{"formula": "Rb3(B12H12)At", "sg": "No. 166", "xc": "DFT-r2SCAN", "hull distance [meV/atom]": 6, "density [g/cm³]": 2.74, "energy of formation including the spin-orbit interaction [eV atom⁻¹]": -0.482}
{"formula": "NaPdPS4", "sg": "I4/mcm", "case": "at 300 K", "xc": "DFT-r2SCAN", "lattice contribution to the thermal conductivity along a within one grain of size 100 nm [W/mK]": 0.52, "lattice thermal conductivity along the b axis within a single 100 nm grain [W/mK]": 0.52, "lattice contribution to the thermal conductivity along c within one grain of size 100 nm [W/mK]": 3.5}
{"formula": "InSbSe3", "sg": "No. 36", "xc": "r2SCAN and r2SCAN+rVV10", "remark": "signs depend on the cell's orientation", "clamped-ion electro-optic coefficient r33 [pm/V]": -2.39, "clamped-ion electro-optic coefficient r51 [pm/V]": 2.06, "clamped-ion electro-optic coefficient r13 [pm/V]": 1.83, "clamped-ion electro-optic coefficient r23 [pm/V]": -0.46, "clamped-ion electro-optic coefficient r42 [pm/V]": -0.35}
{"formula": "P-3m1 La2O3(0001) on I41/amd YVO4(110)", "xc": "r2SCAN+rVV10 with HSE06 band edges", "band offset VBM(La2O3) − VBM(YVO4) [eV]": 1.34, "band offset CBM(La2O3) − CBM(YVO4) [eV]": 2.16}
{"formula": "CsLaCoCl6", "sg": "C2", "xc": "r2SCAN+U+rVV10", "EFG Vzz (Cs) [×10²¹ V/m²]": -5.24, "cesium electric field gradient (EFG) asymmetry parameter": 0.04, "unsigned quadrupole coupling constant (QCC) of Cs [MHz]": 0.435, "highest pure quadrupole resonance frequency of cesium [MHz]": 0.093, "EFG Vzz (La) [×10²¹ V/m²]": 5.84, "lanthanum electric field gradient (EFG) asymmetry parameter": 0.25}
{"formula": "Ti2Co5AlB2", "sg": "No. 127", "xc": "DFT-r2SCAN", "free-carrier plasma frequency [eV]": 2.88, "vF,rms [×10⁵ m/s]": 2.87, "bulk resistivity × electron mean free path [×10⁻¹⁶ Ω m²]": 19.0, "minimum plasma energy ħω_p [eV]": 1.63, "largest principal plasma frequency [eV]": 4.42, "product of bulk resistivity and mean free path (ρ0λ) along the optimal axis [×10⁻¹⁶ Ω m²]": 9.16}
{"formula": "CaSnCl6", "sg": "No. 149", "xc": "DFT-PBEsol", "remark": "doubtful", "conduction-band effective mass [m_0]": 0.58}
{"formula": "HfTi5N5", "sg": "No. 12", "xc": "r2SCAN with the coupling to phonons", "Sommerfeld constant γ from r2SCAN [mJ/(mol K²)]": 20.79}
{"formula": "Cs2Cu3ZrF12", "sg": "No. 166", "xc": "r2SCAN+U", "EFG Vzz (Cs) [×10²¹ V/m²]": -0.177, "cesium electric field gradient (EFG) asymmetry parameter": 0.05, "unsigned quadrupole coupling constant (QCC) of Cs [MHz]": 0.015, "highest pure quadrupole resonance frequency of cesium [MHz]": 0.003, "EFG Vzz (Cu) [×10²¹ V/m²]": -22.4, "copper electric field gradient (EFG) asymmetry parameter": 0.10}
{"formula": "CuInSiTe4", "sg": "No. 82", "case": "conduction electrons", "xc": "r2SCAN + SOC", "remark": "The undoped crystal's own electrons and holes change the coefficient by 10 μV/K or more up to 10¹⁸ per cm³ at 900 K, and the second set's often at heavier doping and lower temperature too. Those values hang on the gap, and on giving electrons and holes the same relaxation time. r2SCAN usually makes a gap too narrow. HSE06 gives these bands a gap of 1.51 eV", "thermoelectric power at room temperature and a carrier density of 1e+18 cm⁻³ [μV K⁻¹]": -524, "thermoelectric power at room temperature and a carrier density of 1e+19 cm⁻³ [μV K⁻¹]": -328, "thermoelectric power at room temperature and a carrier density of 1e+20 cm⁻³ [μV K⁻¹]": -152, "thermoelectric power at room temperature and a carrier density of 1e+21 cm⁻³ [μV K⁻¹]": -51}
{"formula": "Ca2Au3As", "sg": "No. 69", "xc": "DFT-r2SCAN", "real relative permittivity (n² − k²) at 633 nm": -0.99, "imaginary part of the relative permittivity at 633 nm": 14}
{"formula": "SrIn2P2", "sg": "No. 194", "case": "H(i) center", "xc": "r2SCAN+rVV10 with HSE06 band edges", "remark": "further charges may be stable", "(−1/+1) transition level above the valence band [eV]": 0.32, "(−1/+1) transition level below the conduction band [eV]": 0.70}
{"formula": "Cu2S", "sg": "No. 194", "xc": "HSE06 with spin-orbit coupling", "energy gap Eg from HSE06 with spin-orbit interaction [eV]": 0.00, "E_inv (HSE06, negative for inverted bands) [eV]": -0.18}
{"formula": "Gd2Mn3Sb4S12", "sg": "P-1", "xc": "DFT-r2SCAN", "Curie–Weiss temperature [K]": -58}
{"formula": "Ba3Sb2P", "sg": "No. 189", "xc": "r2SCAN and r2SCAN+rVV10", "optical permittivity ε_opt": 8.29, "phonon contribution to the static permittivity": 4.91, "refractive index n": 2.88, "birefringence": 0.799, "reflectivity below the band gap": 0.235, "clamped-ion polarisability [Å³ per formula unit]": 39.8}
{"formula": "α-BeH2", "sg": "Ibam", "xc": "BEEF-vdW", "C33 [GPa]": 86.5, "C44 [GPa]": 35.5, "C66 [GPa]": 14.0}